Calculated properties

La2SbO5 (P63mc, hexagonal) by the learned potential PET-MAD, at its own relaxed structure and not DFT's => volume in a learned potential, at its own relaxed structure 14.95 Å³ per atom, formation energy in a learned potential, at its own relaxed structures -2.832 eV per atom, energy above rivals in a learned potential, at its own relaxed structures 163 meV per atom
Ga2HfO5 (C2/c, monoclinic) by the learned potential PET-MAD, at its own relaxed structure and not DFT's => volume in a learned potential, at its own relaxed structure 12.45 Å³ per atom, formation energy in a learned potential, at its own relaxed structures -2.540 eV per atom, energy above rivals in a learned potential, at its own relaxed structures 196 meV per atom